Simulation summary

Crystal, Space group, Method, "Cl adsorption energy from a machine-learned potential (geometry optimized with that potential, not DFT) [eV]", "CO adsorption energy from a machine learning potential (structure relaxed with that potential, not DFT) [eV]", "E_ads(Cl) − E_ads(CO) (ML potential energies and geometry, not DFT-relaxed) [eV]"
(100)-oriented As3Ba3In surface, "Pnma, No. 62", "learned potential, on a structure that it relaxed and DFT didn't", -1.96, -0.35, -1.62